First-principles data

According to r2SCAN, Ge1 O4 Tc1 in P2/c, No. 13 has a density of 6.46 g/cm³, an energy above competing phases of 43 meV/atom and a cohesive energy of 5.26 eV/atom.